Computed values

Crystal & Symmetry & Theory & Remark & Result \\
\hline
ZnLuF$_5$ & P2/c & DFT (PBE) & - & unit cell volume (14 atoms) 186.1 Å³ \\
InZrMg & P4/nmm & r2SCAN meta-GGA & - & volume of the conventional unit cell 135.8 Å³; number of formula units Z 2; volume per atom 22.63 Å³ \\
ZnAgCa$_2$ & P4/mmm & DFT-LDA & - & cell volume 90.42 Å³; number of formula units Z 1 \\
B20 RhSi & P213 & TM & - & conventional cell volume 102.4 Å³; number of atoms in the cell 8 \\
MoWNb$_3$ & C2/m & r2SCAN+rVV10 & - & cell volume V (Z = 4) 337.6 Å³; volume per atom 16.88 Å³ \\
NiBeSi & Cmce & r2SCAN meta-GGA & - & unit cell volume 538.1 Å³; number of atoms in the cell 48 \\
NiCoLa$_4$ & Pmc2$_1$ & r2SCAN meta-GGA & - & volume of the unit cell 322.2 Å³; number of formula units Z 2 \\
MnZn2Ga & P4/mmm & r2SCAN meta-GGA & - & unit cell volume 55.92 Å³; number of formula units Z 1 \\
Janus SnSSe & P3m1 & SevenNet-l3i5+D3(BJ) (machine-learned potential) & - & unit cell volume 73.40 Å³; number of formula units Z 1 \\
Au$_2$RbCs$_3$AsP & Pm & r2SCAN meta-GGA & - & unit cell volume 282.0 Å³; number of formula units Z 1 \\
CBr$_3$F$_3$Si & C2/m & r2SCAN+D3(BJ) & - & unit-cell volume (32 atoms) 757.2 Å³ \\
GaPt$_2$Pu$_2$ & P4/mbm & PET-OMat-S (machine-learned potential) & not the ground state & cell volume 215.6 Å³; number of atoms in the cell 10 \\
RhNiMg$_4$ & P2/m & r2SCAN meta-GGA & - & cell volume (Z = 1) 100.4 Å³ \\
SiH$_3$BrClF & Pnma & HSE06+D3(BJ) & - & conventional cell volume (28 atoms) 528.0 Å³; volume per atom 18.86 Å³ \\
Si$_2$C$_3$ & I$\bar{4}$m2 & SCAN & - & unit cell volume 187.6 Å³; number of atoms in the cell 20 \\
ordered Cd$_{0.2}$Hg$_{0.6}$Zn$_{0.2}$Se & Imm2 & SOGGA11 & - & volume of the conventional unit cell (20 atoms) 613.3 Å³ \\
Pb$_3$SrS$_4$ & Pm$\bar{3}$m & DFT (PBEsol) & - & cell volume (Z = 1) 207.3 Å³ \\
La$_4$AsS$_3$ & R$\bar{3}$m & PET-OMat-S (machine-learned potential) & - & conventional cell volume (hexagonal axes, Z = 3) 634.8 Å³; volume per atom 26.45 Å³ \\
TiPo & P6$_3$/mmc & PET-MAD-S 1.6 (machine-learned potential) & - & volume of the unit cell 96.10 Å³; number of formula units Z 2; volume per atom 24.03 Å³ \\
Sr(NO3)2 & Pa-3 & r2SCANh & - & cell volume (Z = 4) 466.9 Å³ \\
PtV$_4$ & C2/m & HSE06 hybrid DFT & - & cell volume 133.4 Å³; number of formula units Z 2 \\
TlSe (thallium monoselenide) & Fm$\bar{3}$m & DFT (PBEsol) & - & unit cell volume 209.5 Å³; number of formula units Z 4; volume per atom 26.19 Å³ \\
1T-titanium diselenide & P$\bar{3}$m1 & PBE+D3(BJ) & - & cell volume V 61.49 Å³; number of atoms in the cell 3 \\
AlCuW & P3$_1$12 & EAM (force field) & - & unit cell volume 139.7 Å³; number of formula units Z 3 \\